First-principles data

r2SCAN predicts that Y4Zn2MgAl (space group P4/mmm) (2 + 2 superlattice) has a D(E) averaged from about 0.4 eV below to about 0.4 eV above EF of 0.692 states/eV per atom.

LDA gives a neutral thallium vacancy (V_{Tl}) (next to 5 K, 1 Na and 6 Tl) in K8Na3Tl13 intermetallic (space group No. 166) (cell size N_atoms = 24) (remark: doubtful: the average over energy may be far from the value at the Fermi level itself, and can even change the other way) a D(E) averaged from about 0.4 eV below to about 0.4 eV above EF of 0.426 states/eV per atom.

r2SCAN predicts that substitutional arsenic on the phosphorus site (As_{P}) (next to 1 Si) in ZrSiP2 (space group No. 1) (1 out of 14) has a D(E) averaged from about 0.4 eV below to about 0.4 eV above EF of 0.076 states/eV per atom.

AM05 gives sodium copper sulfide (NaCu4S4) (space group No. 164) a D(E) averaged from about 0.4 eV below to about 0.4 eV above EF of 0.260 states/eV per atom.

HSE06 predicts that a neutral sulfur-on-platinum antisite defect (S_{Pt}) (next to 5 Se and 1 Te) in Pt4SSe4Te3 (space group No. 8) (cell size N_atoms = 24) has a D(E) averaged from about 0.4 eV below to about 0.4 eV above EF of 0.169 states/eV per atom.

optPBE-vdW predicts that Ag4CuIn intermetallic (space group No. 123) (remark: doubtful) has a D(E) averaged from about 0.4 eV below to about 0.4 eV above EF of 0.312 states/eV per atom.

optB88-vdW gives TaW3S5Se3 (space group No. 6) a D(E) averaged from about 0.4 eV below to about 0.4 eV above EF of 0.239 states/eV per atom.

MS-PBEl predicts that V4N (space group Pm-3m) has a D(E) averaged from about 0.4 eV below to about 0.4 eV above EF of 1.088 states/eV per atom.